- zirconium niobium manganese antimonide ZrNb₃Mn₄Sb₄ [P4̄3m], double counting: fixed, bands: r2scan, kelvin: 600: r²SCAN+DMFT at 600 K with a fixed double counting smaller of the magnetic-ion shares of the valence and conduction band edge states in DMFT, taken as 0 when no gap exists or a wide band sets it 0.00 %
- cobalt manganese nitride CoMnN₂ [R3̄m]: r²SCAN+DMFT at 600 K smaller of the magnetic-ion shares of the valence and conduction band edge states in DMFT, taken as 0 when no gap exists or a wide band sets it 0.00 %
- WFe₂Be intermetallic [Fm3̄m], double counting: fixed, bands: r2scan, kelvin: 600: r²SCAN+DMFT at 600 K with a fixed double counting smaller of the magnetic-ion shares of the valence and conduction band edge states in DMFT, taken as 0 when no gap exists or a wide band sets it 0.00 %
- Ti₃CrRu₈GaGe₃ [Pm3̄m], double counting: fixed, bands: r2scan, kelvin: 600: r²SCAN+DMFT at 600 K with a fixed double counting smaller of the magnetic-ion shares of the valence and conduction band edge states in DMFT, taken as 0 when no gap exists or a wide band sets it 0.00 %
- tantalum vanadium carbide Ta₂V₂C₃ [C2/m]: r²SCAN+DMFT at 600 K with a fixed double counting smaller of the magnetic-ion shares of the valence and conduction band edge states in DMFT, taken as 0 when no gap exists or a wide band sets it 0.00 %
- Ca₃Y₇Co₉RuC₁₀ [P2], double counting: fixed, bands: r2scan, kelvin: 600: r²SCAN+DMFT at 600 K with a fixed double counting smaller of the magnetic-ion shares of the valence and conduction band edge states in DMFT, taken as 0 when no gap exists or a wide band sets it 0.00 %
- CoPd2Se2 [Ibam], double counting: fixed, bands: pbesol, kelvin: 600: PBEsol+DMFT at 600 K with a fixed double counting smaller of the magnetic-ion shares of the valence and conduction band edge states in DMFT, taken as 0 when no gap exists or a wide band sets it 0.00 %
- Hf₃Co₄Ge₂Si₂ [Immm]: PBEsol+DMFT at 600 K with a fixed double counting smaller of the magnetic-ion shares of the valence and conduction band edge states in DMFT, taken as 0 when no gap exists or a wide band sets it 0.00 %, mean persistent Co moment (DMFT) 0.19 μB